Simulation summary

According to rVV10, monoclinic C<sub>7</sub>H<sub>4</sub>F<sub>2</sub>Se [P2<sub>1</sub>/m, #11] has a unit-cell volume (28 atoms) of 373.9 Å³.
At the r²SCAN+rVV10 level, tetragonal Na<sub>2</sub>BeP<sub>2</sub> [P-42<sub>1</sub>m, #113] shows a volume of the conventional unit cell (10 atoms) of 168.8 Å³.
At the PBEsol level, LiAgGa2Te4 [I-42m] shows a volume of the conventional unit cell of 468.6 Å³ and a number of atoms in the cell of 16.
According to HSE06, cubic Mn<sub>2</sub>RhIn [F-43m, #216] (remark: not the ground state) has a volume of the conventional unit cell of 261.4 Å³ and a number of atoms in the cell of 16.